With PBEsol, we obtain for MoRuN2 (P3m1) a unit cell volume of 79.34 Å³, a number of formula units Z of 2 and a volume per atom of 9.918 Å³. With PBE+U, we obtain for tetragonal Hg2Co2OF6 (#141) a unit cell volume of 596.6 Å³, a number of formula units Z of 4 and a volume per atom of 13.56 Å³.